{"compound": "monoclinic W₃Sr₅O₁₄", "space_group": "Cc, No. 9", "method": "DFT (r2SCAN)", "powder d [pm/V]": 0.80, "largest d with pump and harmonic polarised alike [pm/V]": 1.30, "Miller ratio [pm/V]": 0.027}
{"compound": "stannite-type CdCu₂SiTe₄", "method": "hybrid DFT (HSE06)", "energy of formation [eV per atom]": -0.3}
{"compound": "BiI3", "space_group": "P-31m", "system": "at 300 K", "method": "r²SCAN+rVV10", "lattice thermal conductivity (a) [W/(m K)]": 0.59, "lattice thermal conductivity (b) [W/(m K)]": 0.59, "lattice thermal conductivity (c) [W/(m K)]": 0.42}
{"compound": "monoclinic NpLaK₂S₄", "space_group": "P2/m, No. 10", "method": "r²SCAN+rVV10", "electron mass (along b) [m_e]": 0.71, "electron mass (at 2° from the normal to the bc plane) [m_e]": 0.75, "electron mass (at 2° from c) [m_e]": 0.85}
{"compound": "hexagonal molybdenum dinitride", "space_group": "P6̄m2, No. 187", "method": "r²SCAN + SOC", "remark": "The undoped crystal's own electrons and holes change the coefficient by 10 μV/K or more up to 10¹⁸ per cm³ at 900 K, and the second set's often at heavier doping and lower temperature too. Those values hang on the gap, and on giving electrons and holes the same relaxation time. r2SCAN usually makes a gap too narrow. HSE06 gives these bands a gap of 1.17 eV", "undoped Seebeck coefficient with scattering by density of states (600 K) [μV/K]": 707, "undoped Seebeck coefficient with scattering by density of states (900 K) [μV/K]": 503}
{"compound": "monoclinic Ga₅Pt₂", "space_group": "C2/c, No. 15", "method": "DFT (r2SCAN)", "states at the Fermi level [per eV per atom]": 0.18}
{"compound": "TiN (100) (Fm3̄m) contact on ZrO₂ (110) (P2₁/c)", "measured": "TiN on ZrO2: Schottky barrier for electrons 2 eV (film, in ZrO2/SrO/ZrO2 capacitor stack, approximate, internal photoemission)", "method": "r²SCAN+rVV10 with HSE06 band edges", "remark": "this method failed a lab check: a barrier's change between two metals on one substrate", "electron barrier [eV]": 0.895, "hole barrier [eV]": 4.31}
{"compound": "W7Ge3", "space_group": "P-3m1", "method": "DFT (r2SCAN)", "calculated band gap [eV]": 0.0}
{"compound": "cubic GaPtNb", "space_group": "F4̄3m, No. 216", "method": "r²SCAN + SOC", "remark": "The undoped crystal's own electrons and holes change the coefficient by 10 μV/K or more up to 10¹⁸ per cm³ at 600 K and up to 10¹⁹ at 900 K, and the second set's often at heavier doping and lower temperature too. Those values hang on the gap, and on giving electrons and holes the same relaxation time. HSE06 gives these bands a gap of 0.92 eV", "undoped carriers of each sign (300 K) [per cm³]": 1.1e+14, "undoped carriers of each sign (600 K) [per cm³]": 1.5e+17, "undoped carriers of each sign (900 K) [per cm³]": 2.5e+18}
{"compound": "orthorhombic Y₃GeC", "space_group": "Pnma, No. 62", "method": "DFT (r2SCAN)", "magnetisation [T]": 0.099, "spin polarisation at Fermi level [%]": 82}
{"compound": "La3Ga5SnO14", "space_group": "P321", "method": "DFT (r2SCAN)", "electrons per atom (filled shells, La 5d)": 1.1, "band centre from the valence band top (filled shells, La 5d) [eV]": -2.10, "electrons per atom (filled shells, La 4f)": 0.2, "band centre from the valence band top (filled shells, La 4f) [eV]": -1.33, "electrons per atom (filled shells, Ga 4s)": 0.5, "band centre from the valence band top (filled shells, Ga 4s) [eV]": -4.98}
{"compound": "monoclinic CuNiHf₄As₂", "space_group": "Pm, No. 6", "method": "DFT (r2SCAN)", "states at Fermi level with spin-orbit coupling [per eV per atom]": 0.58}